[r²SCAN] stannite-type CuZn₂GaSe₄: electronic permittivity by r2SCAN = 7.49
[r²SCAN] trigonal MgTiSb₂F₁₂ (P3): electronic permittivity by r2SCAN = 2.56
[r²SCAN] tetragonal potassium cyanide (P4mm): electronic permittivity by r2SCAN = 2.18
[r²SCAN] orthorhombic KLaSiO₄ (Pnma): electronic permittivity by r2SCAN = 2.96
[r²SCAN] monoclinic lithium niobium oxide (Li₅NbO₅) (C2/m): electronic permittivity by r2SCAN = 3.60
[r²SCAN] monoclinic arsenic(V) oxide (C2/c): electronic permittivity by r2SCAN = 3.87
[r²SCAN] BaLu2O4 (Pnma): electronic permittivity by r2SCAN = 4.11
[r²SCAN] ScSeCl (Pmmn): electronic permittivity by r2SCAN = 5.51
[r²SCAN] orthorhombic yttrium scandium sulfide (YScS₃) (Pnma): electronic permittivity by r2SCAN = 7.28